Hf₂RhPd in C2/m, #12; DFT-r2SCAN; total DOS at the Fermi energy calculated with SOC 0.64 per eV per atom
CaMgAu in Pnma, #62; DFT-r2SCAN; u_rms(Ca) along a at 298 K 0.108 angstrom; square root of the b-axis mean-square displacement of Ca at 298 K 0.110 angstrom; rms displacement of Ca along c at 298 K 0.108 angstrom; u_rms(Mg) along a at 298 K 0.110 angstrom; square root of the b-axis mean-square displacement of Mg at 298 K 0.110 angstrom; rms displacement of Mg along c at 298 K 0.108 angstrom
LaPd₃Al₂ in Cmcm, #63; DFT-r2SCAN; n(La 5d) per atom summed over filled states 1.9; occupied La 5d band centre relative to EF -2.47 eV; n(La 4f) per atom summed over filled states 0.2; occupied La 4f band centre relative to EF -2.14 eV; n(Pd 4d) per atom summed over filled states 9.3; occupied Pd 4d band centre relative to EF -3.43 eV
Mg5Hf in P4/mmm; DFT-r2SCAN; shortest Mg–Hf bond length 3.12 angstrom; closest Mg–Mg contact distance 3.13 angstrom
La3Zn3Ge2SbO14 in P321; DFT-r2SCAN; spontaneous polarization 0.0 μC/cm2
monoclinic HfO₂ (10-1)/TiAl (101) interface; r2SCAN+rVV10 (remark: this method missed its lab check); film ε∞,zz (z along the surface normal) 4.43
MgCd₃O₄ in Cmmm, #65, conduction electrons; HSE06 with spin–orbit coupling; highest power factor normalised by the relaxation time at 300 K 1.9 ×10¹⁰ W/(m K² s); highest power factor normalised by the relaxation time at 600 K 5.2 ×10¹⁰ W/(m K² s); highest power factor normalised by the relaxation time at 900 K 9.4 ×10¹⁰ W/(m K² s)
Cu (111)/rhombohedral Al₂O₃ (01-12) interface, lattice match 3; r2SCAN+rVV10; d_min (film–substrate) 2.04 angstrom; interface dipole 0.819 eV
BaSrHf₂O₆ in I-42m, #121; DFT-r2SCAN; E above hull 14 meV per atom; cohesion energy 7.00 eV atom⁻¹; mass density 7.96 g/cm^3; SOC-corrected formation energy -3.637 eV atom⁻¹
Gd2Si2O7 in P21/c, interstitial C; DFT-r2SCAN (remark: with one O atom pushed out of its site); ΔV on adding one C atom 10.9 Å^3
CuWF₈ in P2₁, #4; r2SCAN+rVV10; E_form -2.6 eV atom⁻¹
C₁₈H₁₆CoN₆O₂S₂ in P-1, #2; r2SCAN+rVV10 shifted to the HSE06 gap; threshold energy for direct absorption of 1 per micrometer 3.53 eV; calculated optical absorption onset relative to Eg 0.52 eV; linear absorption coefficient (direct transitions, 589 nm) 0.00 per μm; ideal PCE at 0.5 μm absorber thickness (direct transitions only) 1.4 %
Zn2Ti3O8 in P4332, N on O's site, site 8c at 0.39 0.39 0.39; r2SCAN with HSE06 band edges (remark: further charges may be stable); triple donor level (+3/+2) above Ev 1.48 eV; triple donor level (+3/+2) below Ec 2.93 eV; transition level (+2/−1) above Ev 1.74 eV; transition level (+2/−1) below Ec 2.68 eV
CsLiAs in C2/m, #12; r2SCAN+rVV10 shifted to the HSE06 gap; refractive index extrapolated to infinite wavelength 2.58; high-frequency relative permittivity 6.65; refractive index at a wavelength of 589 nm 3.10; long-wavelength birefringence 0.268; 589 nm birefringence 0.333; threshold energy for direct absorption of 1 per micrometer 1.82 eV
P₄N₄Br₈ in P4₂/n, #86; r2SCAN+rVV10; E above hull 0.0 meV per atom; cohesion energy 3.24 eV atom⁻¹; mass density 3.53 g/cm^3; vs lab value: density = 3.439 g/cm³ (single crystal, X-ray)
Li₃Zn₂SbO₆ in C2/m, #12, vacant lithium site, 2a site at (0, 0, 0); r2SCAN with HSE06 band edges (remark: further charges may be stable); number of unpaired electrons per defect of charge 0 1; number of unpaired electrons per defect of charge -1 0.00
BaSr3Cl8 in Pm-3m; r2SCAN with spin–orbit coupling; conduction band spin-splitting energy 0.00 meV; k-linear conduction-band spin-splitting coefficient 0.00 eV Å
NaAuH₃ in P-1, #2; r2SCAN+rVV10; electron eff. mass (8° off the (100) normal) 0.21 m0; effective mass mn* for electrons 8° away from [01−1] 0.44 m0; effective mass mn* for electrons 21° away from [011] 1.3 m0
Sr₂AuIn₂ in C2/m, #12; DFT-r2SCAN; shortest Au–In bond length 2.82 angstrom; shortest Sr–Au bond length 3.35 angstrom; shortest Sr–In bond length 3.39 angstrom
Cu₄InAl in F-43m, #216; DFT-r2SCAN; unscreened plasma energy of the conduction electrons 6.28 eV; energy of the lowest plasmon mode 13.92 eV; −Re(ε)/Im(ε) at a wavelength of 633 nm 0.74; solar absorptance αs (opaque) 30 %; daylight transmittance of a 10 nm film 16 %; average imaginary part of the interband relative permittivity (800–2500 nm) 31
PtGe₁₃Si₁₇P in P1, #1; DFT-r2SCAN; ρλ product along the least favorable axis 279 ×10⁻¹⁶ Ω m²
Ti₂NiAu in P4mm, #99, palladium at the nickel position, 1-in-8 replacement; DFT-r2SCAN; density of electronic states g(E) within roughly 0.4 eV on either side of the Fermi level 0.813 states/eV per atom
GaNbO4 in C2/m, interstitial O, in the growth that favours it most; r2SCAN with HSE06 band edges; defect formation energy at the valence band maximum (q = +2) -0.26 eV; defect formation energy at the valence band maximum (q = +1) 0.65 eV; defect formation energy at the valence band maximum (q = 0) 2.47 eV; defect formation energy at the valence band maximum (q = -1) 5.48 eV; defect formation energy at the valence band maximum (q = -2) 8.22 eV
Bi₄Se₃ in R-3m, #166; rVV10; mean atomic volume 32 A^3/atom